Computed values

Formula  Symmetry  System  experiment  Functional  Remark  Result
orthorhombic N  Immm  external pressure of 1.5 GPa  N2 (solid) at ambient pressure: refractive index = 1.22 (at 488 nm, 60 K)  HSE06+BSE  -  ground-state direct-exciton binding energy 5.619 eV; lowest bright exciton energy 7.527 eV; n_BSE(589 nm) 1.471
triclinic InSnF4  P-1  -  -  r2SCAN with spin–orbit coupling  -  hole-band spin splitting 0.00 meV; valence-band spin-splitting coefficient α 0.00 eV Å; spin splitting ΔCB 0.00 meV; spin-splitting coefficient α for conduction electrons 0.00 eV Å
rhombohedral Tl2SrSnCl6  R3  -  -  r2SCAN+rVV10  -  energy spacing of the two uppermost valence bands 0.66 eV
trigonal ordered AgGa0.5Al0.5O2  P-3m1  -  -  DFT-r2SCAN  -  √⟨u_c²⟩ of Ag at 298 K 0.064 Å; u_rms of Ag perpendicular to c at 298 K 0.089 Å; √⟨u_c²⟩ of Ga at 298 K 0.072 Å; u_rms of Ga perpendicular to c at 298 K 0.060 Å; √⟨u_c²⟩ of Al at 298 K 0.068 Å; u_rms of Al perpendicular to c at 298 K 0.062 Å
YHf2N3  P63mc  -  -  DFT-r2SCAN  -  theoretical density 10.85 g cm⁻³; cohesive energy per atom 7.14 eV atom⁻¹; total DOS at the Fermi energy 0.128 per eV per atom
aragonite-type PrBO3  -  magnesium-on-praseodymium substitution (Mg_Pr)  -  r2SCAN with HSE06 band edges  -  ZPL (e⁻ capture at q = 0) 5.38 eV; lattice reorganization energy λ (e⁻ capture, initial q = 0) 1.26 eV; ⟨ħω⟩ (e⁻ capture, initial q = 0) 70 meV; classical electron capture barrier for charge state 0 3.38 eV; luminescence peak if a centre of charge 0 captures an electron radiatively 4.12 eV; spectral width of the emission at room temperature (e⁻ capture, initial q = 0) 0.75 eV
tetragonal Ba2Au4CuGe3  P-4m2  -  -  DFT-PBEsol  -  near-Fermi-level density of states (DOS, window half-width ≈ 0.2 eV) 0.411 states/eV per atom
rhombohedral KLi6BiO6  R-3m  -  -  DFT-r2SCAN  without LO-TO splitting  maximum zone-center phonon frequency (no LO-TO splitting) 595 cm⁻¹
cubic CoPtZn2  Fm-3m  -  -  DFT-r2SCAN  -  L* 84; redness (a*) 3; CIELAB b* 4; CIELAB chroma C* 5
orthorhombic PrMnB4  Pbam  -  -  DFT-r2SCAN  -  volume 11 Å3/atom
monoclinic FeAs4  C2/m  electrons  -  r2SCAN with spin–orbit coupling  The undoped crystal's own electrons and holes change the coefficient by 10 μV/K or more up to 10¹⁸ per cm³ at 300 K, up to 10¹⁹ at 600 K and up to 10²⁰ at 900 K, and the second set's often at heavier doping and lower temperature too. Those values, of which some even have their sign reversed, hang on the gap, and on giving electrons and holes the same relaxation time. r2SCAN usually makes a gap too narrow. HSE06 gives these bands a gap of 0.66 eV  Seebeck coefficient α for a doping density of 1e+18/cm³ at 600 K 68 μV/K; Seebeck coefficient α for a doping density of 1e+19/cm³ at 600 K -186 μV/K; Seebeck coefficient α for a doping density of 1e+20/cm³ at 600 K -232 μV/K; Seebeck coefficient α for a doping density of 1e+21/cm³ at 600 K -141 μV/K
Ba2Cu3O4Br2  I4/mmm  -  -  r2SCAN+U  -  minimum copper–oxygen bond distance d_min 1.94 Å; minimum barium–oxygen bond distance d_min 2.76 Å; minimum barium–bromine bond distance d_min 3.29 Å
trigonal Mg3Cd3S2Se4  P3m1  aluminum-on-cadmium substitution (Al_Cd) (next to 3 S and 1 Se), 1-in-12 replacement  -  DFT-r2SCAN  doubtful  substitutional energy 0.5 eV
tetragonal Ti4PtBi2  I4/mcm  -  -  DFT-r2SCAN  -  bandwidth of spin-wave excitations 430 meV
cubic Li7Mg  Fm-3m  -  -  DFT-r2SCAN  -  interband ε2 at 0.5 eV 44; interband ε2 at 0.75 eV 11; interband ε2 at 1 eV 4.3; interband ε2 at 1.25 eV 2.2; interband ε2 at 1.5 eV 1.4; interband ε2 at 2 eV 1.6
triclinic C17H16OS  P-1  -  -  r2SCAN+rVV10  -  elastic constant C45 -0.9 GPa; elastic constant C46 -1.0 GPa; elastic constant C56 2.5 GPa
Sr2EuTe3  P-3m1  -  -  r2SCAN+rVV10  -  distance to the convex hull 5 meV atom⁻¹; cohesive energy per atom 4.31 eV atom⁻¹; theoretical density 5.42 g cm⁻³; E_form (SOC) -2.003 eV atom⁻¹
orthorhombic HgP2  Pna21  vacant phosphorus site (Va_P), 4a (0.01, 0.73, 0.15)  -  r2SCAN with HSE06 band edges  further charges may be stable  trap level Et − Ev (+/0) 0.65 eV; trap depth Ec − Et (+/0) 1.27 eV; trap level Et − Ev (0/−) 0.86 eV; trap depth Ec − Et (0/−) 1.05 eV
natisite-type Li2VSiO5  -  -  -  r2SCAN+U  -  vibrational Helmholtz energy A_vib at 50 K 84 meV atom⁻¹; vibrational Helmholtz energy A_vib at 100 K 83 meV atom⁻¹; vibrational Helmholtz energy A_vib at 200 K 76 meV atom⁻¹; vibrational Helmholtz energy A_vib at 298 K 64 meV atom⁻¹; vibrational Helmholtz energy A_vib at 600 K -8 meV atom⁻¹; vibrational Helmholtz energy A_vib at 1000 K -156 meV atom⁻¹
tetragonal WPt3  P4/mmm  -  -  DFT-r2SCAN  -  phonon-limited in-plane resistivity ρab at room temperature 7.642 micro-ohm cm; c-axis electron-phonon resistivity at room temperature 20.21 micro-ohm cm; electron-phonon coupling constant λ 0.425; electronic MFP λe (T = 300 K) 8.336 nm
Au(111)/LiF(110) (rock salt structure) interface  -  -  -  r2SCAN+rVV10  this method failed a lab check: a work of adhesion's change between two substrates  separation work 0.48 J/m²; work of adhesion (limited to the metal's work of cohesion) 0.48 J/m²; Young contact angle θY 127 degrees
K2NiF4-type Ca2SiO4  I4/mmm  interstitial Cu  -  r2SCAN, against HSE06's band edges  -  donor depth below Ec 0.70 eV; deepest defect level measured from the nearest band edge 1.11 eV; acceptor ionization energy ΔEA from the valence band edge 5.43 eV
rhombohedral Rb4NaNp3S8  R-3m  -  -  r2SCAN+rVV10  -  Vzz at the Na nucleus 0.36 ×10²¹ V/m²; Na quadrupolar coupling constant CQ (absolute value) 0.902 MHz; highest nuclear quadrupole resonance frequency of sodium 0.454 MHz
triclinic C6H14N4O4Te2  P-1  external pressure of 2 GPa  -  vdW-DF3-opt1  -  volume 10 Å3/atom